Calculated properties

Crystal, Symmetry, Functional, Calculated band gap of the nonpolar reference structure [eV]
Na2ZnSi2O6, "Fdd2, no. 43", r2SCAN, 2.80